Calculated properties

Ti3Ir2Sn3 [P-62m], W-for-Ti substitution (WTi), sublattice concentration 1/9
functional: rev-vdW-DF2
remark: doubtful: the average over energy may be far from the value at the Fermi level itself, and can even change the other way
N(E) within ~0.4 eV of EF: 0.700 states/eV per atom

Mo10CuAgAl4 [I-42m]
functional: PBEsol
N(E) within ~0.4 eV of EF: 0.628 states/eV per atom

SrMg4Zn [Pmma]
functional: r²SCAN+rVV10+SOC
N(E) within ~0.4 eV of EF: 0.445 states/eV per atom

Nb3SnS7Se [P3m1]
functional: r²SCAN
N(E) within ~0.4 eV of EF: 0.569 states/eV per atom

Nb6CN5 [P-3m1]
functional: HSE06
N(E) within ~0.4 eV of EF: 0.336 states/eV per atom

Cu4Al [P213]
functional: r²SCAN
remark: doubtful
N(E) within ~0.4 eV of EF: 0.288 states/eV per atom

YMo4Cu3O12 [Im-3]
functional: r²SCAN+rVV10
N(E) within ~0.4 eV of EF: 0.508 states/eV per atom

Ti2AgAu [P2/m], 4:4 superlattice
functional: r²SCAN
N(E) within ~0.4 eV of EF: 0.737 states/eV per atom
spin polarization ratio near the Fermi energy: 14.95 %
maximum spin magnetic moment on a single atom: 1.139 μ_B